Computed values

| Crystal | Symmetry | Case | Theory | Remark | Result |
|---|---|---|---|---|---|
| AlSbO4 | I4_1md | - | r²SCAN | - | Fröhlich α (electrons) 1.29; electron-polaron binding energy E_b 114 meV; electron polaron effective mass 0.42 m_0; Fröhlich electron-phonon coupling parameter for holes 2.69; stabilisation energy of the hole polaron 242 meV; h⁺ polaron eff. mass 2.5 m_0 |
| Sc3AuZn2 | P4/mmm | - | r²SCAN | - | density of states at the Fermi energy 0.66 per eV per atom |
| CrIr2MoO10 | P1 | double counting: following, bands: pbesol, kelvin: 600 | PBEsol+DMFT at 600 K | - | proportion of states on the magnetic ions at the poorer edge of the DMFT band gap, defined as 0 if the gap is absent or set by a broad band 0.00 % |
| CsNa2BO3 | Pmmn | (010) facet, terminated by Na over CsBO3, from the bulk band edges | HSE06 | - | surface electron affinity -2.12 eV |
| Ba2LaSbO6 | R-3 | interstitial H atom (H_i) | HSE06 | - | charge-state transition level (1+/1-) referenced to the VBM 3.98 eV; charge-state transition level (1+/1-) under the CBM 1.87 eV |
| BaSrLaBiO6 | Cm | - | LDA | doubtful | hole effective mass (harmonic mean over directions) 1.316 m_0 |
| ordered NiGe0.25Si0.75 | P2_1/m | absolute temperature 600 K | r²SCAN | metallic, and in good metals electrons carry most of the heat; by PBEsol, their part is 74 W/(m K) at 300 K; the lattice part leaves out scattering by electrons, so may be too high | phononic part of the thermal conductivity for heat flow along the crystallographic a axis 4.2 W m-1 K-1; lattice thermal conductivity κ_l in the b direction 3.7 W m-1 K-1; phonon thermal conductivity parallel to c 3.9 W m-1 K-1 |
| Ba3Al2F12 | Pnnm | interstitial H, in the growth that favours it most | r2SCAN with HSE06 band edges | - | formation energy (E_F = E_g/2) 0.99 eV |